Simulation summary

Calculations on In4SrBaP4 (P-3m1) with PBE yield a unit cell volume of 278.9 Å³ and a number of formula units Z of 1.